First-principles data

With HSE06 with independent particles, we obtain for orthorhombic praseodymium orthogallate an Abbe number from the HSE06 band structure of 46.7 and an electronic contribution to the relative permittivity from HSE06 bands at the independent-particle level of 4.03.